Crystal, Symmetry, Functional, Result
Tl2US3, P21/m, r²SCAN+rVV10, cell volume V 334.3 Å³; number of formula units Z 2; volume per atom 27.86 Å³
Au6As2O6SeS, R3, HSE, cell volume (hexagonal axes) 949.1 Å³; number of formula units Z 3
Au3Ag3Sn2, Amm2, LDA, unit cell volume 284.3 Å³; number of formula units Z 2; volume per atom 17.77 Å³
WCo2Ga, P4/mmm, MACE-MPA-0 (machine-learned potential), unit-cell volume 49.45 Å³; number of atoms in the cell 4
SrY2Se3, P-3m1, r²SCAN+rVV10, conventional cell volume 153.1 Å³; number of formula units Z 1
ScHf3Al8, P3m1, r²SCAN, unit cell volume 207.2 Å³; number of formula units Z 1
scheelite-type potassium metaperiodate, -, HSE06+D3, cell volume V (24 atoms) 401.3 Å³; volume per atom 16.72 Å³
EuGe2-type barium silicide, -, r²SCAN, unit-cell volume 76.56 Å³; number of formula units Z 1
YGaAlN3, Imm2, PET-OMat-S (machine-learned potential), volume of the unit cell 133.9 Å³; number of formula units Z 2
Nb3WMo8, Immm, r²SCAN, volume of the conventional unit cell (24 atoms) 388.3 Å³; volume per atom 16.18 Å³
Mg2AgAl, Cmcm, r²SCAN, volume of the unit cell 301.0 Å³; number of formula units Z 4
RbO, Immm, GGA-PBEsol, conventional cell volume 173.5 Å³; number of atoms in the cell 8
NaAgF4, I4/mcm, r²SCAN+D3(BJ), cell volume V 310.3 Å³; number of atoms in the cell 24
WIr3O8, R-3, LDA, unit cell volume (hexagonal axes) 347.1 Å³; number of atoms in the cell 36
PdAl3, P21/m, r²SCAN, volume of the unit cell (8 atoms) 122.8 Å³
SrAu2O2, I41/amd, r²SCAN+D3(BJ)-ATM, unit cell volume (Z = 4) 345.6 Å³